Simulation summary

With HSE, we obtain for monoclinic SrZrSbAsO8 (space group No. 8) a volume of the unit cell (Z = 2) of 382.1 Å³.
With r²SCAN+D3(BJ), we obtain for tetragonal NbRuRhAl (space group No. 99) a volume of the unit cell (4 atoms) of 57.39 Å³.